Calculated properties

Q: What does r²SCAN give for Cu2HfP2 (P-3m1)?
A: The volume of the conventional unit cell is 75.95 Å³ and the number of formula units Z is 1.